cubic BAs (F-43m) by PET-MAD-S 1.6 (machine-learned potential) → unit-cell volume (8 atoms) 109.5 Å³
InAlP2 (P-4m2) by GFN1-xTB (tight binding) → unit-cell volume 95.01 Å³, number of formula units Z 1
NaTh2S6 (Pmm2) by r²SCAN+rVV10 → unit-cell volume (9 atoms) 228.2 Å³, volume per atom 25.36 Å³
KMn2H6 (Fm-3m) by DFT (r2SCAN) → unit-cell volume (36 atoms) 417.2 Å³
Pb2FeOsO6 (Imma) by hybrid DFT (HSE06) → unit-cell volume (Z = 4) 546.0 Å³
CoAsS (P213) by r²SCAN+rVV10 → unit-cell volume (Z = 4) 170.3 Å³
CaHgAs (C2/m) by DFT-PBEsol → unit-cell volume (Z = 4) 298.6 Å³
LiPt2Pb3 (R3m) by DFT (r2SCAN) → unit-cell volume (hexagonal axes, 18 atoms) 423.4 Å³, volume per atom 23.52 Å³
PbS (Cmcm) by optB86b-vdW → unit-cell volume 207.1 Å³, number of formula units Z 4
KMgSb (P4/nmm) by r²SCAN+rVV10 → unit-cell volume (6 atoms) 188.2 Å³
K2PdSe2 (Immm) by r²SCAN+D3(BJ) → unit-cell volume (Z = 2) 263.1 Å³
GaBP2 (P3m1) by DFT-PBEsol → unit-cell volume 62.24 Å³, number of formula units Z 1
Ag2Cu2PF (P4mm) by DFT (r2SCAN) → unit-cell volume (6 atoms) 93.86 Å³
Ti2TaAl3 (P2/m) by DFT-PBEsol → unit-cell volume 95.45 Å³, number of formula units Z 1
KSr2SbCl8 (P2/m) by r²SCAN+rVV10 → unit-cell volume 373.9 Å³, number of formula units Z 1, volume per atom 31.16 Å³
Zr4CS (C2/m) by DFT (r2SCAN) → unit-cell volume 227.2 Å³, number of atoms in the cell 12, volume per atom 18.93 Å³
AuCuGaAl (F-43m) by DFT-PBEsol → unit-cell volume (16 atoms) 239.0 Å³
SrY8 (Fmmm) by DFT (r2SCAN) → unit-cell volume (Z = 4) 1268 Å³
ScRu3Al2 (Cmmm) by DFT (r2SCAN) → unit-cell volume (Z = 2) 171.5 Å³
MgCd3SSe3 (R3m) by DFT-PBEsol → unit-cell volume (hexagonal axes) 643.7 Å³, number of atoms in the cell 24, volume per atom 26.82 Å³
Sc7Sb2Te2 (Imm2) by r²SCAN+rVV10 → unit-cell volume 519.9 Å³, number of formula units Z 2
MgZn2O3 (Cm) by DFT-PBEsol → unit-cell volume (24 atoms) 284.4 Å³
cubic SrTiO3 by revPBE → unit-cell volume (5 atoms) 62.16 Å³
Zr4Cd2In (Cmmm) by DFT (r2SCAN) → unit-cell volume (Z = 2) 305.5 Å³, volume per atom 21.82 Å³